Q: What does DFT-LDA give for BaMnNiP2 (space group I-4m2)?
A: The unit cell volume (10 atoms) is 171.1 Å³ and the volume per atom is 17.11 Å³.

Q: What does r²SCAN give for CoPdSn2Te2 (space group P2_1/c)?
A: The cell volume V (Z = 4) is 531.4 Å³.